{"compound": "hafnium titanium gallium nitride (Hf3Ti9Ga4N2)", "space_group": "Fmmm", "method": "PET-OMAD-S (machine-learned potential)", "cell volume V [Å³]": 1101, "number of formula units Z": 4, "volume per atom [Å³]": 15.29}
{"compound": "potassium cobalt oxide (KCoO2)", "space_group": "P4/nmm", "method": "r2SCAN+rVV10", "remark": "not the ground state", "cell volume V (Z = 2) [Å³]": 112.9}